First-principles data

* MgGa12Al7 (space group R-3, #148): r2SCAN meta-GGA energy above hull 123 meV/atom, cohesive energy 2.95 eV/atom, states at Fermi level 0.35 per eV per atom, unenhanced Sommerfeld coefficient 16.4 mJ/(mol K²), density 4.82 g/cm³
* gadolinium oxybromide (GdOBr) (space group P4/nmm, #129): r2SCAN+rVV10 isochoric heat capacity (50 K) 23.4 J/(mol K), isochoric heat capacity (100 K) 41.7 J/(mol K), isochoric heat capacity (200 K) 58.5 J/(mol K), isochoric heat capacity (298 K) 65.7 J/(mol K), isochoric heat capacity (600 K) 72.3 J/(mol K), isochoric heat capacity (1000 K) 73.8 J/(mol K)